DFT results

Within LDA, CrB-type manganese monoboride is found to have a unit-cell volume (8 atoms) of 62.78 Å³.
La4SeS3Cl4 [Pm, no. 6] was studied in PBEsol, where its volume of the conventional unit cell (12 atoms) equals 278.6 Å³ and its volume per atom equals 23.22 Å³.
francium calcium zinc iodide (Fr2CaZnI6) [P-3m1, no. 164] was studied in r2SCAN, where its conventional cell volume (Z = 1) equals 440.7 Å³.
Within PBE+D4, Hg4TeSe3 [P-43m, no. 215] is found to have a unit cell volume of 249.6 Å³ and a number of atoms in the cell of 8.
Within PBEsol, the Ta-Fe-Ni-Al compound TaFeNiAl [F-43m, no. 216] is found to have a volume of the conventional unit cell of 205.8 Å³ and a number of formula units Z of 4.
Within r2SCAN, the V-Mo compound VMo [Pm-3m, no. 221] is found to have a cell volume V (Z = 1) of 28.56 Å³.
CePtSn [Pnma] was studied in r2SCAN, where its unit cell volume equals 280.4 Å³ and its number of atoms in the cell equals 12.
rocksalt lithium bromide was studied in PBEsol, where its unit-cell volume equals 158.3 Å³, its number of formula units Z equals 4 and its volume per atom equals 19.79 Å³.